orthorhombic GaO$_{8}$Sr$_{4}$Ta (Cmmm, No. 65) / DFT (r2SCAN) / 11 component of the elastic stiffness tensor in Voigt notation: 226 GPa / 12 component of the elastic stiffness tensor in Voigt notation: 93.3 GPa / 13 component of the elastic stiffness tensor in Voigt notation: 69.4 GPa / 22 component of the elastic stiffness tensor in Voigt notation: 244 GPa / 23 component of the elastic stiffness tensor in Voigt notation: 91.7 GPa / 33 component of the elastic stiffness tensor in Voigt notation: 225 GPa
trigonal Cu$_{3}$LaS$_{3}$ (P$\bar{3}$1m, No. 162) / DFT (r2SCAN) / 11 component of the elastic stiffness tensor in Voigt notation: 137 GPa / 12 component of the elastic stiffness tensor in Voigt notation: 53.6 GPa / 13 component of the elastic stiffness tensor in Voigt notation: 50.2 GPa / 33 component of the elastic stiffness tensor in Voigt notation: 150 GPa / 44 component of the elastic stiffness tensor in Voigt notation: 23.9 GPa / 15 component of the elastic stiffness tensor in Voigt notation: -10.3 GPa
orthorhombic Br$_{2}$Li$_{5}$N (Immm, No. 71) / DFT (r2SCAN) / 44 component of the elastic stiffness tensor in Voigt notation: 14.5 GPa / 55 component of the elastic stiffness tensor in Voigt notation: 11.3 GPa / 66 component of the elastic stiffness tensor in Voigt notation: 24.6 GPa
monoclinic AuCaO$_{6}$Se$_{2}$ (C2/c, No. 15) / DFT (r2SCAN) / 46 component of the elastic stiffness tensor in Voigt notation: -5.8 GPa
orthorhombic NiO$_{4}$PdSr (Imma, No. 74) / r2SCAN+U (remark: elastically unstable) / 44 component of the elastic stiffness tensor in Voigt notation: 43.4 GPa / 55 component of the elastic stiffness tensor in Voigt notation: 40.5 GPa / 66 component of the elastic stiffness tensor in Voigt notation: -9.7 GPa
hexagonal GeInMg$_{4}$Pt$_{2}$ (P$\bar{6}$m2, No. 187) / DFT (r2SCAN) / 11 component of the elastic stiffness tensor in Voigt notation: 181 GPa / 12 component of the elastic stiffness tensor in Voigt notation: 106 GPa / 13 component of the elastic stiffness tensor in Voigt notation: 30.2 GPa / 33 component of the elastic stiffness tensor in Voigt notation: 162 GPa / 44 component of the elastic stiffness tensor in Voigt notation: 42.3 GPa
rhombohedral C$_{2}$H$_{3}$O$_{3}$PPb (R$\bar{3}$, No. 148) / r2SCAN+rVV10 / 15 component of the elastic stiffness tensor in Voigt notation: -0.6 GPa
hexagonal Ba$_{3}$Fe$_{2}$O$_{9}$W (P6$_{3}$mc, No. 186) / r2SCAN+U / 11 component of the elastic stiffness tensor in Voigt notation: 222 GPa / 12 component of the elastic stiffness tensor in Voigt notation: 92.6 GPa / 13 component of the elastic stiffness tensor in Voigt notation: 69.6 GPa / 33 component of the elastic stiffness tensor in Voigt notation: 257 GPa / 44 component of the elastic stiffness tensor in Voigt notation: 48.8 GPa
monoclinic BiS$_{6}$Sb$_{3}$ (P2$_{1}$/m, No. 11) / r2SCAN+rVV10 / 46 component of the elastic stiffness tensor in Voigt notation: 8.0 GPa
orthorhombic IrSe$_{4}$Ta (Pmn2$_{1}$, No. 31) / r2SCAN+rVV10 / 11 component of the elastic stiffness tensor in Voigt notation: 167 GPa / 12 component of the elastic stiffness tensor in Voigt notation: 38.3 GPa / 13 component of the elastic stiffness tensor in Voigt notation: 17.8 GPa / 22 component of the elastic stiffness tensor in Voigt notation: 153 GPa / 23 component of the elastic stiffness tensor in Voigt notation: 14.2 GPa / 33 component of the elastic stiffness tensor in Voigt notation: 39.8 GPa
argyrodite-type Ag$_{8}$S$_{6}$Ti / DFT (r2SCAN) / 11 component of the elastic stiffness tensor in Voigt notation: 59.3 GPa / 12 component of the elastic stiffness tensor in Voigt notation: 46.1 GPa / 13 component of the elastic stiffness tensor in Voigt notation: 46.6 GPa / 22 component of the elastic stiffness tensor in Voigt notation: 59.0 GPa / 23 component of the elastic stiffness tensor in Voigt notation: 49.0 GPa / 33 component of the elastic stiffness tensor in Voigt notation: 61.8 GPa
orthorhombic Al$_{2}$Rh$_{5}$Si (Pbam, No. 55) / DFT (r2SCAN) / 11 component of the elastic stiffness tensor in Voigt notation: 358 GPa / 12 component of the elastic stiffness tensor in Voigt notation: 148 GPa / 13 component of the elastic stiffness tensor in Voigt notation: 171 GPa / 22 component of the elastic stiffness tensor in Voigt notation: 379 GPa / 23 component of the elastic stiffness tensor in Voigt notation: 170 GPa / 33 component of the elastic stiffness tensor in Voigt notation: 381 GPa
cubic Au$_{3}$Gd$_{3}$Sb$_{4}$ (I$\bar{4}$3d, No. 220) / r2SCAN+rVV10 / 11 component of the elastic stiffness tensor in Voigt notation: 146 GPa / 12 component of the elastic stiffness tensor in Voigt notation: 60.7 GPa / 44 component of the elastic stiffness tensor in Voigt notation: 47.1 GPa
monoclinic Ag$_{4}$Ga$_{2}$La$_{3}$ (C2/m, No. 12) / DFT (r2SCAN) / 11 component of the elastic stiffness tensor in Voigt notation: 87.6 GPa / 12 component of the elastic stiffness tensor in Voigt notation: 55.6 GPa / 13 component of the elastic stiffness tensor in Voigt notation: 46.2 GPa / 22 component of the elastic stiffness tensor in Voigt notation: 122 GPa / 23 component of the elastic stiffness tensor in Voigt notation: 54.5 GPa / 33 component of the elastic stiffness tensor in Voigt notation: 79.9 GPa
Pt2ZnIn2 (P-3m1) / DFT (r2SCAN) / 11 component of the elastic stiffness tensor in Voigt notation: 178 GPa / 12 component of the elastic stiffness tensor in Voigt notation: 110 GPa / 13 component of the elastic stiffness tensor in Voigt notation: 98.0 GPa / 33 component of the elastic stiffness tensor in Voigt notation: 239 GPa / 44 component of the elastic stiffness tensor in Voigt notation: 55.7 GPa / 14 component of the elastic stiffness tensor in Voigt notation: -7.9 GPa
orthorhombic PdSe$_{2}$Tl$_{2}$ (Pbam, No. 55) / r2SCAN+rVV10 / 44 component of the elastic stiffness tensor in Voigt notation: 18.7 GPa / 55 component of the elastic stiffness tensor in Voigt notation: 7.7 GPa / 66 component of the elastic stiffness tensor in Voigt notation: 10.3 GPa
orthorhombic Au$_{2}$BaMg$_{5}$ (Immm, No. 71) / DFT (r2SCAN) / 11 component of the elastic stiffness tensor in Voigt notation: 57.4 GPa / 12 component of the elastic stiffness tensor in Voigt notation: 31.6 GPa / 13 component of the elastic stiffness tensor in Voigt notation: 33.3 GPa / 22 component of the elastic stiffness tensor in Voigt notation: 82.3 GPa / 23 component of the elastic stiffness tensor in Voigt notation: 29.9 GPa / 33 component of the elastic stiffness tensor in Voigt notation: 63.2 GPa
monoclinic GeMnNa$_{2}$O$_{4}$ (Pc, No. 7) / r2SCAN+U / 44 component of the elastic stiffness tensor in Voigt notation: 32.2 GPa / 55 component of the elastic stiffness tensor in Voigt notation: 34.4 GPa / 66 component of the elastic stiffness tensor in Voigt notation: 21.8 GPa / 15 component of the elastic stiffness tensor in Voigt notation: -0.1 GPa / 25 component of the elastic stiffness tensor in Voigt notation: -0.8 GPa / 35 component of the elastic stiffness tensor in Voigt notation: 0.3 GPa
Ba4Bi2P (C2/m) / r2SCAN+rVV10 / 46 component of the elastic stiffness tensor in Voigt notation: 1.8 GPa
monoclinic AlBrCl$_{4}$Sb$_{2}$Te$_{2}$ (C2/c, No. 15) / r2SCAN+rVV10 / 46 component of the elastic stiffness tensor in Voigt notation: -0.9 GPa
BaPd2In9 (P6/mmm) / DFT (r2SCAN) / 11 component of the elastic stiffness tensor in Voigt notation: 71.0 GPa / 12 component of the elastic stiffness tensor in Voigt notation: 69.3 GPa / 13 component of the elastic stiffness tensor in Voigt notation: 33.1 GPa / 33 component of the elastic stiffness tensor in Voigt notation: 74.7 GPa / 44 component of the elastic stiffness tensor in Voigt notation: 10.2 GPa
monoclinic CuSr$_{2}$Zn$_{2}$ (C2/m, No. 12) / DFT (r2SCAN) / 44 component of the elastic stiffness tensor in Voigt notation: 16.7 GPa / 55 component of the elastic stiffness tensor in Voigt notation: 15.8 GPa / 66 component of the elastic stiffness tensor in Voigt notation: 15.1 GPa / 15 component of the elastic stiffness tensor in Voigt notation: -4.7 GPa / 25 component of the elastic stiffness tensor in Voigt notation: -1.4 GPa / 35 component of the elastic stiffness tensor in Voigt notation: -6.5 GPa
orthorhombic Ba$_{3}$Pt (Cmmm, No. 65) / r2SCAN+rVV10 (remark: elastically unstable) / 44 component of the elastic stiffness tensor in Voigt notation: -6.6 GPa / 55 component of the elastic stiffness tensor in Voigt notation: 5.8 GPa / 66 component of the elastic stiffness tensor in Voigt notation: 11.7 GPa
rhombohedral thorium nitride fluoride (R$\bar{3}$m, No. 166) / DFT (r2SCAN) / 11 component of the elastic stiffness tensor in Voigt notation: 248 GPa / 12 component of the elastic stiffness tensor in Voigt notation: 115 GPa / 13 component of the elastic stiffness tensor in Voigt notation: 95.3 GPa / 33 component of the elastic stiffness tensor in Voigt notation: 221 GPa / 44 component of the elastic stiffness tensor in Voigt notation: 67.7 GPa / 14 component of the elastic stiffness tensor in Voigt notation: 12.3 GPa